Computed values

With r²SCAN+rVV10, we obtain for Y5CoSb2 (Pnma) a distance to the convex hull of 0.0 meV/atom, a crystal binding energy relative to isolated atoms of 4.83 eV per atom, a density of states at the Fermi energy of 0.47 per eV per atom, a bare Sommerfeld coefficient of 8.80 mJ/(mol K²) and a D_calc of 5.89 g/cc.
With r2SCAN, we obtain for Ta2WMo3 (Cmmm) a distance to the convex hull of 4 meV/atom, a crystal binding energy relative to isolated atoms of 6.96 eV per atom, a density of states at the Fermi energy of 0.46 per eV per atom, a bare Sommerfeld coefficient of 6.48 mJ/(mol K²), a D_calc of 14.12 g/cc and a formation energy per atom including spin-orbit coupling of -0.172 eV per atom.
Calculations on orthorhombic HfCuGaAl (Pmmm) with r2SCAN yield a distance to the convex hull of 53 meV/atom, a crystal binding energy relative to isolated atoms of 4.57 eV per atom, a density of states at the Fermi energy of 0.30 per eV per atom, a bare Sommerfeld coefficient of 2.80 mJ/(mol K²), a D_calc of 8.96 g/cc and a formation energy per atom including spin-orbit coupling of -0.398 eV per atom.
Calculations on orthorhombic Y₂Cu₂Si₃ (Cmcm) with r2SCAN yield a distance to the convex hull of 41 meV/atom, a crystal binding energy relative to isolated atoms of 4.99 eV per atom, a density of states at the Fermi energy of 0.21 per eV per atom, a bare Sommerfeld coefficient of 3.50 mJ/(mol K²) and a D_calc of 5.38 g/cc.
Calculations on rhombohedral Ca₂LaZn₂Ga₂ (R3̄m) with r2SCAN yield a distance to the convex hull of 22 meV/atom, a crystal binding energy relative to isolated atoms of 2.87 eV per atom, a density of states at the Fermi energy of 0.48 per eV per atom, a bare Sommerfeld coefficient of 7.91 mJ/(mol K²) and a D_calc of 4.44 g/cc.
Calculations on telluronevskite (Bi3TeSe2) (P-3m1) with r²SCAN+rVV10 yield a distance to the convex hull of 9 meV/atom, a crystal binding energy relative to isolated atoms of 2.91 eV per atom, a density of states at the Fermi energy of 0.05 per eV per atom, a bare Sommerfeld coefficient of 0.66 mJ/(mol K²), a D_calc of 7.97 g/cc and a formation energy per atom including spin-orbit coupling of -0.247 eV per atom.
With r2SCAN, we obtain for orthorhombic MnPt₅ (Cmmm) a distance to the convex hull of 0.0 meV/atom, a crystal binding energy relative to isolated atoms of 5.63 eV per atom, a density of states at the Fermi energy of 0.77 per eV per atom, a bare Sommerfeld coefficient of 10.86 mJ/(mol K²), a D_calc of 18.89 g/cc and a formation energy per atom including spin-orbit coupling of -0.341 eV per atom.
Calculations on orthorhombic ScHfTi (Cmcm) with r2SCAN yield a distance to the convex hull of 52 meV/atom, a crystal binding energy relative to isolated atoms of 4.98 eV per atom, a density of states at the Fermi energy of 0.88 per eV per atom, a bare Sommerfeld coefficient of 6.18 mJ/(mol K²), a D_calc of 7.09 g/cc and a formation energy per atom including spin-orbit coupling of 0.039 eV per atom.